First-principles data

film of I4$_{1}$md NbAs(101) on I$\bar{4}$ BPO$_{4}$(100) / r²SCAN+rVV10 / shortest nearest-neighbor distance across the interface: 2.16 Å / interface dipole: -0.710 eV
film of Pm$\bar{3}$m YB$_{6}$(111) on P$\bar{3}$m1 BaMg$_{2}$As$_{2}$(0001) / r²SCAN+rVV10 / shortest nearest-neighbor distance across the interface: 2.30 Å / interface dipole: 0.848 eV
film of P$\bar{4}$3m Cu$_{3}$NbS$_{4}$(100) on Pm$\bar{3}$m SrTiO$_{3}$(100) / r²SCAN+rVV10 / shortest nearest-neighbor distance across the interface: 1.82 Å
film of P6$_{3}$22 CaTa$_{4}$O$_{11}$(11$\bar{2}$0) on P6$_{3}$/mmc MoTe$_{2}$(0001) / r²SCAN+rVV10 / shortest nearest-neighbor distance across the interface: 2.95 Å
film of Pm$\bar{3}$n W(110) on P$\bar{4}$m2 CdZnTe$_{2}$(112) [zincblende (110)] / r²SCAN+rVV10 / shortest nearest-neighbor distance across the interface: 2.65 Å / interface dipole: 0.26 eV
film of P4/mmm FePt(101) on C2/c SrAl$_{4}$O$_{7}$(100) / r²SCAN+rVV10 / shortest nearest-neighbor distance across the interface: 1.86 Å / interface dipole: 1.97 eV
film of P6$_{3}$/mmc NiAs(10$\bar{1}$0) on Cmcm InI(010) / r²SCAN+rVV10 / shortest nearest-neighbor distance across the interface: 2.88 Å / interface dipole: 0.637 eV
film of P6/mmm YGa$_{2}$(0001) on R$\bar{3}$c AlF$_{3}$(01$\bar{1}$2) / r²SCAN+rVV10 / shortest nearest-neighbor distance across the interface: 2.25 Å / interface dipole: -2.13 eV
film of P4$_{1}$2$_{1}$2 SiO$_{2}$(100) on Fm$\bar{3}$m SrO(100), lattice match 2 / r²SCAN+rVV10 / shortest nearest-neighbor distance across the interface: 1.61 Å
P21/c Co2Al9(101) on R-3m As(0001) / r²SCAN+rVV10 / shortest nearest-neighbor distance across the interface: 2.22 Å
Pmmn Cu3Ge(001) on C2/m PaOBr3(10-1) / r²SCAN+rVV10 / shortest nearest-neighbor distance across the interface: 2.43 Å / interface dipole: -0.84 eV
R-3m Pt3Te4(0001) on P41212 TeO2(110) / r²SCAN+rVV10 / shortest nearest-neighbor distance across the interface: 3.49 Å / interface dipole: -0.02 eV
film of P$\bar{6}$m2 MoP(10$\bar{1}$0) on Pca2$_{1}$ HfO$_{2}$(100) / r²SCAN+rVV10 / shortest nearest-neighbor distance across the interface: 1.66 Å / interface dipole: 0.805 eV
film of P$\bar{3}$m1 Sm$_{2}$O$_{2}$S(0001) on Fd$\bar{3}$m Si(111), lattice match 2 / r²SCAN+rVV10 / shortest nearest-neighbor distance across the interface: 1.70 Å
Fd-3m YNi2(110) on Pnma Sb2Se3(100) / r²SCAN+rVV10 / shortest nearest-neighbor distance across the interface: 2.29 Å / interface dipole: -0.45 eV
I-42d SiO2(001) on Pm-3m BaZrO3(100) / r²SCAN+rVV10 / shortest nearest-neighbor distance across the interface: 1.60 Å
Pm-3m CoAl(100) on R-3m LiCoO2(10-14) / r²SCAN+rVV10 / shortest nearest-neighbor distance across the interface: 1.84 Å / interface dipole: 0.99 eV
film of P3$_{2}$21 SiO$_{2}$(01$\bar{1}$1) on Immm Li$_{2}$PdO$_{2}$(001) / r²SCAN+rVV10 / shortest nearest-neighbor distance across the interface: 1.64 Å
film of Pa$\bar{3}$ PdSb$_{2}$(111) on R$\bar{3}$c FeBO$_{3}$(0001) / r²SCAN+rVV10 / shortest nearest-neighbor distance across the interface: 2.19 Å
Pbcn Mo2C(010) on F-43m GaN(110) / r²SCAN+rVV10 / shortest nearest-neighbor distance across the interface: 2.06 Å / interface dipole: -0.202 eV
film of P4$_{1}$2$_{1}$2 SiO$_{2}$(100) on Pnma ScAlO$_{3}$(100) / r²SCAN+rVV10 / shortest nearest-neighbor distance across the interface: 1.61 Å
I4/mmm In(101) on Pnma SrSnO3(001) / r²SCAN+rVV10 / shortest nearest-neighbor distance across the interface: 2.12 Å / interface dipole: -0.420 eV
film of Pnma Pd$_{3}$B(001) on Pmc2$_{1}$ AlGaN$_{2}$(100) [wurtzite (11-20)], lattice match 3 / r²SCAN+rVV10 / shortest nearest-neighbor distance across the interface: 1.41 Å / interface dipole: 0.272 eV
film of Fm$\bar{3}$m TaN(100) on Pnma YScO$_{3}$(100) / r²SCAN+rVV10 / shortest nearest-neighbor distance across the interface: 2.04 Å / interface dipole: 0.20 eV